WC run on LiTl2AlF6 in Fm-3m finished: frequency of the lowest Γ-point optical mode (negative values denote imaginary frequencies) = 60.34 cm-1
HSE06+D3(BJ) run on HfZrS3Te in Cm finished: frequency of the lowest Γ-point optical mode (negative values denote imaginary frequencies) = 65.53 cm-1
HSE06 run on BeCd₃Se₂Te₂ in Pmm2 finished: frequency of the lowest Γ-point optical mode (negative values denote imaginary frequencies) = 32.63 cm-1
r²SCAN run on Ga₅N₂P₃ in Imm2 finished: frequency of the lowest Γ-point optical mode (negative values denote imaginary frequencies) = 90.93 cm-1